Simulation summary

* PrScS$_{3}$ (praseodymium scandium sulfide) (Pnma): r²SCAN electron effective mass along the a axis 1.1 m₀, electron mass parallel to the b-axis 1.6 m₀, effective electron mass in the c direction 1.8 m₀
* CaHfGeO5 (C2/c): r²SCAN electron mass parallel to the b-axis 0.42 m₀, electron effective mass m* along a direction tilted 19° from the reciprocal axis a* 0.46 m₀, electron effective mass at 19° from the c axis 0.53 m₀
* CH$_{4}$AgClN$_{2}$S (Pbca): r2SCAN+rVV10 effective electron mass in the c direction 0.65 m₀, electron mass parallel to the b-axis 0.79 m₀, electron effective mass along the a axis 13 m₀
* Y$_{3}$AuO$_{6}$ (yttrium gold oxide) (P$\bar{1}$): r²SCAN effective electron mass along a direction 7° from [010] 1.1 m₀, conduction-band effective mass at 13° from the a axis 3.5 m₀, electron effective mass at 13° from the normal to the ab plane 10 m₀
* B$_{2}$S$_{5}$Tl$_{2}$ (Cmcm): r2SCAN+rVV10 effective electron mass in the c direction 0.70 m₀, electron effective mass along the a axis 1.4 m₀, electron mass parallel to the b-axis 3.3 m₀
* Cs2NaSc3F12 (R-3m): r²SCAN m$_{e}$* in the ab plane 3.5 m₀
* AgHg2RhF8 (P2/m): r2SCAN+rVV10 electron mass parallel to the b-axis 0.52 m₀, m$_{e}$* (11° from [10$\bar{1}$]) 0.57 m₀, m$_{e}$* (2° from [101]) 0.71 m₀
* CsKTiSeS2 (C2/m): r2SCAN+rVV10 electron mass parallel to the b-axis 1.6 m₀, electron effective mass at 9° from the normal to the ab plane 32 m₀
* LaMn2AmO6 (Pmc21): r2SCAN+U electron effective mass along the a axis 0.44 m₀, electron mass parallel to the b-axis 2.6 m₀, effective electron mass in the c direction 3.1 m₀
* C14H17ClN2O3 (P-1): r2SCAN+rVV10 m$_{e}$* (5° from [10$\bar{1}$]) 2.1 m₀, m$_{e}$* (26° from [101]) 5.6 m₀
* AgBi$_{3}$O$_{6}$ (silver bismuth oxide) (P2$_{1}$/c): r²SCAN conduction-band effective mass at 5° from the a axis 0.88 m₀, electron mass parallel to the b-axis 0.96 m₀, electron effective mass at 5° from the normal to the ab plane 2.1 m₀
* Ag6ClF7 (R3): r²SCAN m$_{e}$* in the ab plane 2.7 m₀
* Ag$_{2}$GeHgS$_{3}$Se (Cm): r²SCAN conduction-band effective mass at 5° from the a axis 0.10 m₀, electron mass parallel to the b-axis 0.11 m₀, electron effective mass at 5° from the normal to the ab plane 0.14 m₀
* Ge$_{2}$InKO$_{6}$ (C2/c): r²SCAN electron effective mass m* along a direction tilted 14° from the reciprocal axis a* 0.34 m₀, electron mass parallel to the b-axis 0.35 m₀, electron effective mass at 14° from the c axis 0.37 m₀
* Ag2SbBr5 (Cm): r2SCAN+rVV10 electron mass parallel to the b-axis 0.37 m₀, m$_{e}$* (3° from [10$\bar{1}$]) 0.55 m₀, electron effective mass at 22° from the normal to the ab plane 3.5 m₀
* AgMn$_{6}$O$_{24}$P$_{7}$ (P2$_{1}$/m): r2SCAN+U m$_{e}$* (15° from [10$\bar{1}$]) 0.79 m₀, m$_{e}$* (2° from [101]) 0.82 m₀, electron mass parallel to the b-axis 15 m₀
* H$_{2}$Mg$_{4}$O$_{6}$Zn (P$\bar{3}$m1): r2SCAN+rVV10 m$_{e}$* in the ab plane 0.39 m₀, effective electron mass in the c direction 0.45 m₀
* Fr2CuH3 (C2/c): r²SCAN electron effective mass m* along a direction tilted 5° from the reciprocal axis a* 0.44 m₀, electron mass parallel to the b-axis 0.46 m₀, electron effective mass at 5° from the c axis 1.8 m₀
* ZnMnIrO6 (P-31c): r2SCAN+U m$_{e}$* in the ab plane 2.7 m₀, effective electron mass in the c direction 4.9 m₀
* CKN (R3m): r²SCAN m$_{e}$* in the ab plane 1.2 m₀, effective electron mass in the c direction 0.81 m₀
* C$_{14}$H$_{10}$N$_{4}$S$_{2}$ (P2$_{1}$/c): r2SCAN+rVV10 electron mass parallel to the b-axis 3.0 m₀, electron effective mass at 9° from the c axis 8.2 m₀, electron effective mass m* along a direction tilted 9° from the reciprocal axis a* 20 m₀
* AtKO$_{8}$S$_{2}$ (C2/m): r²SCAN electron mass parallel to the b-axis 1.0 m₀, electron effective mass at 7° from the normal to the ab plane 27 m₀
* β-Li$_{2}$O$_{3}$Ti: r²SCAN electron effective mass m* along a direction tilted 5° from the reciprocal axis a* 1.8 m₀, electron mass parallel to the b-axis 2.2 m₀, electron effective mass at 5° from the c axis 3.4 m₀
* C7H6AgF3N4O3S (P21): r2SCAN+rVV10 effective electron mass in the c direction 1.1 m₀, electron mass parallel to the b-axis 2.6 m₀, electron effective mass along the a axis 20 m₀
* Br$_{2}$Ca$_{2}$Te (P$\bar{3}$m1): r2SCAN+rVV10 m$_{e}$* in the ab plane 0.48 m₀, effective electron mass in the c direction 0.86 m₀
* Cu$_{2}$In$_{2}$STe$_{3}$ (C2): r2SCAN+rVV10 conduction-band effective mass at 25° from the a axis 0.069 m₀, electron mass parallel to the b-axis 0.079 m₀, electron effective mass at 25° from the normal to the ab plane 0.097 m₀
* Cd5GeBr12 (C2/m): r2SCAN+rVV10 electron effective mass at 3° from the normal to the ab plane 0.50 m₀, m$_{e}$* perpendicular to that axis 0.39 m₀
* AuCrF$_{6}$ (gold chromium fluoride) (R$\bar{3}$): r2SCAN+U m$_{e}$* in the ab plane 17 m₀, effective electron mass in the c direction 10 m₀
* RbPmTe$_{4}$ (rubidium promethium telluride) (P4/nbm): r2SCAN+rVV10 m$_{e}$* in the ab plane 0.38 m₀, effective electron mass in the c direction 5.1 m₀
* H$_{2}$ITl (Pmmn): r2SCAN+rVV10 electron mass parallel to the b-axis 0.27 m₀, electron effective mass along the a axis 0.35 m₀, effective electron mass in the c direction 3.5 m₀
* AgBaGdSeTe$_{2}$ (Cmcm): r2SCAN+rVV10 electron effective mass along the a axis 0.32 m₀, electron mass parallel to the b-axis 0.84 m₀, effective electron mass in the c direction 1.1 m₀
* K$_{2}$MnO$_{8}$P$_{2}$ (P$\bar{3}$): r2SCAN+U m$_{e}$* in the ab plane 26 m₀